A Sc substitutional on Hf in Hf2Ge (I4/mcm) (site fraction 1/16) was studied in SevenNet-l3i5 (machine-learned potential), where its substitution energy E_sub equals 0.00 eV.

Within DFT (r2SCAN), AgCuPtO4 (C2/m) is found to have an averaged Ag self-IFC of 95 N/m, an averaged Cu self-IFC of 275 N/m, an averaged Pt self-IFC of 633 N/m and an averaged O self-IFC of 215 N/m.

Within DFT (r2SCAN), Gd(SeO3)Cl (Pnma) is found to have a heat of formation of -2.18 eV per atom.

Within r2SCAN+rVV10, C12H14CaN2O8 (C2/m) is found to have an O–H nearest-neighbor distance of 0.97 Å, a N–H nearest-neighbor distance of 1.02 Å, a C–H nearest-neighbor distance of 1.08 Å, a C–O nearest-neighbor distance of 1.25 Å, a nearest-neighbour C–C distance of 1.39 Å and a Ca–O nearest-neighbor distance of 2.36 Å.

Within hybrid DFT (HSE06), CuNiZn2 (P4/mmm) is found to have a lowest optical-branch frequency at the BZ center (negative for an imaginary mode) of 111.2 cm⁻¹.

Li-aegirine (LiFeSi2O6) (C2/c) was studied in r2SCAN+U, where its density of states effective mass for electrons equals 24 m_e, its CB effective density of states at 300 K equals 2.9e+21 cm⁻³, its CB1–CB2 separation within the CBM spin channel equals 0.00 eV, its mh equals 4.1 m_e, its valence-band density-of-states effective mass equals 6.2 m_e and its effective density of states in the valence band at 300 K equals 3.9e+20 cm⁻³.

Within r2SCAN, against HSE06's band edges, Cu on Cd's site in Cd2SnSiP4 (I-4) is found to have a defect acceptor level above the valence band edge of 0.45 eV and a min(ET − EV, EC − ET) for the deepest defect level of 0.45 eV.

Sc3CoRu3In (R-3m) was studied in DFT (r2SCAN), where its shear elastic modulus equals 66 GPa and its elastic modulus (E) equals 173 GPa.

Within DFT (r2SCAN), NbWSiC3 (P3m1) (-0.8% isotropic strain within the (10-10) plane) is found to have a volume per atom of 12.3 Å³ per atom.

Within r2SCAN+rVV10 shifted to the HSE06 gap, elpasolite Cs2LiYCl6 is found to have a long-wavelength refractive index of 1.72, an ε∞ of 2.95, a 589 nm refractive index of 1.74, an Abbe number of 45, a photon energy at which the direct absorption coefficient reaches 1 μm⁻¹ of 6.50 eV and a calculated blueshift of the absorption onset from the bandgap of 0.17 eV. Experimentally, it has a refractive index of 1.81 (at 305 nm).

Within a dielectric-dependent hybrid with spin–orbit coupling, the CaZrO3/LaGa0.5Lu0.5O3 heterojunction, pseudomorphic on LaInO3(001) is found to have a valence band lineup (CaZrO3 measured from LaGa0.5Lu0.5O3) of -0.779 eV, a calculated energy gap of CaZrO3 of 5.945 eV and a calculated energy gap of LaGa0.5Lu0.5O3 of 6.408 eV.

Zr3Zn (Pm-3n) was studied in DFT (r2SCAN), where its average atomic basin volume of zirconium from Bader analysis equals 19.7 Å3 and its average atomic basin volume of zinc from Bader analysis equals 23.4 Å3.

Within r2SCAN+rVV10, AgSn2Bi (R-3m) is found to have a bandwidth of hyperbolic dispersion of 0.00 eV and an average interband ε₂ between 800 and 2500 nm of 41.

Within hybrid DFT (HSE06), Mg2SnSe4 (Fd-3m) is found to have a heat of formation of -0.93 eV per atom.

Within r2SCAN+rVV10, Tm4LuOsTe4 (P-1) is found to have a heat of formation of -1.28 eV per atom.

ZnSc3InGa4TiO15 (P21) was studied in DD-RSH-CAM with spin-orbit coupling, where its calculated energy band gap equals 5.65 eV.

Cu2InAlSe3S (P1) was studied in r2SCAN with spin–orbit coupling (remark: The undoped crystal's own electrons and holes change the coefficient by 10 μV/K or more up to 10¹⁹ per cm³ at 900 K, and the second set's often at heavier doping and lower temperature too. Those values hang on the gap, and on giving electrons and holes the same relaxation time. r2SCAN usually makes a gap too narrow. HSE06 gives these bands a gap of 1.55 eV), where its thermoelectric power of the undoped crystal at 600 K equals -500 uV/K and its thermoelectric power of the undoped crystal at 900 K equals -333 uV/K.

ScTe (P4/nmm) was studied in r2SCAN+rVV10 (remark: metallic, and in good metals electrons carry most of the heat), where its κe at 300 K (Wiedemann–Franz, r2SCAN) equals 8.8 W/mK, its bulk-to-shear modulus ratio equals 1.73, its longitudinal wave velocity equals 4.30 km/s, its shear wave velocity equals 2.45 km/s, its vm equals 2.73 km/s, its Debye temperature (ΘD) equals 277 K and its amorphous limit of the lattice thermal conductivity equals 0.60 W/mK.

ScNi2Al2Si (P3m1) was studied in DFT (r2SCAN), where its D_calc equals 4.69 g/cc, its decomposition energy ΔEd (compound minus competing phases) equals 155 meV atom⁻¹, its cohesive energy (E_coh) equals 4.80 eV per atom and its density of states at the Fermi energy equals 0.48 per eV per atom.

GdCdTiSbO7 (Imma) was studied in DFT (r2SCAN), where its number of electrons in occupied 3d states per Ti atom equals 1.9, its occupied Ti 3d band centre relative to the VBM equals -3.10 eV, its number of electrons in occupied 5s states per Sb atom equals 0.6, its occupied Sb 5s band centre relative to the VBM equals -7.85 eV, its number of electrons in occupied 5p states per Sb atom equals 1.0 and its occupied Sb 5p band centre relative to the VBM equals -4.52 eV.

Within DD-RSH-CAM, Li on Mg's site in MgGa4O7 (C2/c) (remark: further charges may be stable) is found to have an acceptor level (0/-) above Ev of 2.81 eV and an acceptor level (0/-) below Ec of 3.68 eV.

Within DFT (r2SCAN), KCe2FeO6 (R-3) is found to have a lowest optical-branch frequency at the BZ center (negative for an imaginary mode) of 78.05 cm⁻¹.

Within r2SCAN+rVV10, Cs2AgYBr6 (I4/m) is found to have a volume per atom of 34.6 Å³ per atom.

Within DFT (r2SCAN), a neutral Ge vacancy in MnFe2Ge3 (Cmmm) (Wyckoff position 2b (0.5, 0, 0), in the Ge-rich limit) is found to have a defect formation enthalpy ΔHf of 1.97 eV.